compound & theory & remark & effective work function [eV] \\
\hline
MgSr/a-Al$_2$O$_3$ & r2SCAN & a learned potential made the glass; this method failed a lab check: effective work function on HfO₂ & 3.27 \\
NbTi on amorphous Al2O3 & r2SCAN & a learned potential made the glass; this method failed a lab check: effective work function on HfO₂ & 3.86 \\